Computed values

compound; symmetry; system; method; result
tetragonal Zr2Co; I4/mmm; -; revTPSS; net moment 0.41 μB/atom
orthorhombic La6Mg5Ag; Cmmm; -; r2SCAN; "electrons per atom (filled shells, La 5d) 2.7; band centre from the Fermi level (filled shells, La 5d) -1.16 eV; electrons per atom (filled shells, La 4f) 0.1; band centre from the Fermi level (filled shells, La 4f) -0.71 eV; electrons per atom (filled shells, Ag 4d) 9.8; band centre from the Fermi level (filled shells, Ag 4d) -4.78 eV"
tetragonal MnIrCoAl; P4/nmm; -; rVV10; "density of states within about 0.2 eV of the Fermi level 0.693 states/eV per atom; spin polarisation near the Fermi level 83.52 %; shear modulus (Hill average) 87.07 GPa; Young's modulus (Hill average) 227.9 GPa; elastic constant C11 345.6 GPa; elastic constant C12 91.35 GPa"
hexagonal SrZn3Al2; P6/mmm; -; r2SCAN; "mean Bader basin volume (Sr) 19.2 Å³; mean Bader basin volume (Zn) 21.8 Å³; mean Bader basin volume (Al) 14.6 Å³"
trigonal Ba3Sr2Mg2Au4; P-3m1; -; r²SCAN+rVV10; "interband ε2 (3 eV) 2.1; interband ε2 (5 eV) 5.0"
tetragonal SrCaSb; I4/mmm; 600 K; r²SCAN+rVV10; "frequency below which heat is carried in 100 nm grains (50%) 68 cm-1; frequency below which heat is carried in 100 nm grains (90%) 172 cm-1"
monoclinic Li2SbSe3; C2/m; -; r2SCAN; "field gradient Vzz (Sb) 1.02 ×10²¹ V/m²; field gradient's asymmetry (Sb) 0.22; quadrupole coupling size (Sb) 13.4 MHz; highest NQR line (Sb) 3.97 MHz"
CeSc3(BO3)4; R32; (11-23) surface, ending in O over 2 O, O and Ce and, on the other side, ending in O over 2 O and B; r²SCAN+U; "mean surface energy 1.15 J/m²; mean tensile surface stress averaged over directions 0.7 N/m"